CaF2-type CoSi₂ was studied in vdW-DF, where its conventional cell volume equals 161.5 Å³, its number of formula units Z equals 4 and its volume per atom equals 13.46 Å³.
AlN (Fm3̄m) was studied in PBEsol, where its cell volume equals 66.36 Å³ and its number of atoms in the cell equals 8.
W₂Si₃C₅ (R3m) was studied in HSE12, where its volume of the unit cell (hexagonal axes, 30 atoms) equals 334.7 Å³.
CSi₄ (R3̄m) was studied in PBE, where its cell volume V (hexagonal axes) equals 484.6 Å³ and its number of formula units Z equals 6.
Mg₃CdN₂I₂ (Cmm2) was studied in PET-OMat-S (machine-learned potential), where its conventional cell volume equals 367.3 Å³ and its number of formula units Z equals 2.
Within PET-OMat-S (machine-learned potential), rock-salt CsH is found to have a conventional cell volume of 267.8 Å³ and a number of formula units Z of 4.
Fe₇Ir (Im3̄m) was studied in r²SCAN, where its unit cell volume (Z = 2) equals 195.7 Å³.
HInO2 (Pmn21) was studied in MACE-MPA-0 (machine-learned potential), where its cell volume V (Z = 2) equals 83.55 Å³.